Computed values

[PBEsol] HgMg2S3 (P3m1): theoretical density = 4.068 g cm⁻³, average nearest-neighbor distance = 2.463 Å, a = 4.064 Å, c = 9.857 Å, avg. NN distance at the Mg site (4 neighbors) = 2.458 Å